r2SCAN+U+rVV10 predicts that CsYFe2Cl8 in P-1 has a total spin moment of 0.00 μB/formula unit.

optB88-vdW gives PuRhGa in P-62m (remark: not the ground state) a total spin moment of 4.97 μB/formula unit.

r²SCAN predicts that MnCoPtZn in F-43m has a total spin moment of 0.00 μB/formula unit.

r²SCAN gives Sr4Ca3Nb8O24 in Pm a total spin moment of 0.00 μB/formula unit.

r²SCAN gives Cs3PdH3 in P4/mmm a total spin moment of 0.00 μB/formula unit.

r2SCAN+rVV10 predicts that IrTa2O7 in Pnna has a total spin moment of 0.00 μB/formula unit.

r²SCAN predicts that AuAsTeO6 in C2 has a total spin moment of 0.00 μB/formula unit.

PBE gives VIrSi in P-62m (remark: another spin order may be lower) a total spin moment of 1.34 μB/formula unit.

HSE06+D3 predicts that (PH3F)(BF4) in R3 has a total spin moment of 0.00 μB/formula unit.

r²SCAN gives Ba5Ag3 in P4/ncc a total spin moment of 0.06 μB/formula unit.

r²SCAN predicts that Nb2V4Mo3 in C2/m has a total spin moment of 1.59 μB/formula unit.

r²SCAN predicts that HfTi8PbSi2C6 in P3m1 has a total spin moment of 0.00 μB/formula unit.

r2SCAN+rVV10 gives Ra2BiO3I in P4/nmm a total spin moment of 0.00 μB/formula unit.

r2SCAN+rVV10 gives Mo12NiSi3 in Pmmm a total spin moment of 0.00 μB/formula unit.

r²SCAN predicts that LaAg16Ga8Al7Se32 in P-4 has a total spin moment of 0.00 μB/formula unit.

PBE predicts that Be8FeSi4 in C2/m has a total spin moment of 0.00 μB/formula unit.

PBEsol gives CoPd in Pm-3m (remark: other calculations of this phase find no net moment) a total spin moment of 2.26 μB/formula unit.

r²SCAN gives HfCoPdIn in P4/nmm (remark: another spin order may be lower) a total spin moment of 1.38 μB/formula unit.

r²SCAN gives Si3B2C4S in I-4m2 a total spin moment of 0.00 μB/formula unit.

r2SCAN+rVV10 gives CsAgLaBr6 in C2 a total spin moment of 0.00 μB/formula unit.

r2SCAN+rVV10 predicts that MgSc2TaS6 in Imm2 has a total spin moment of 0.00 μB/formula unit.

HSE06 predicts that elpasolite Cs2NaLuBr6 in Fm-3m has a total spin moment of 0.00 μB/formula unit.

r2SCAN+U gives Mn5In3O12 in P1 a total spin moment of 20.0 μB/formula unit.

r2SCAN+rVV10 gives ZrIrSb in Pnma a total spin moment of 0.00 μB/formula unit.

r²SCAN predicts that BiFeO in C2/m has a total spin moment of 0.00 μB/formula unit.

r²SCAN predicts that CaCu3(P2O7)2 in P21/c has a total spin moment of 0.00 μB/formula unit.

PBEsol predicts that Ba2CuF6 in I4/mmm has a total spin moment of 0.00 μB/formula unit.

PBEsol predicts that Au2CdMnCl6 in R3 (remark: another spin order may be lower) has a total spin moment of 5.0 μB/formula unit.

r²SCAN predicts that Ag2PdO3 in C2/m has a total spin moment of 0.00 μB/formula unit.

r²SCAN predicts that PtSn2O6 in P42/mnm has a total spin moment of 0.00 μB/formula unit.

r2SCAN+U predicts that In2AlVO6 in R3 has a total spin moment of 0.00 μB/formula unit.

PBEsol predicts that CaMoO3 in Imma has a total spin moment of 0.00 μB/formula unit.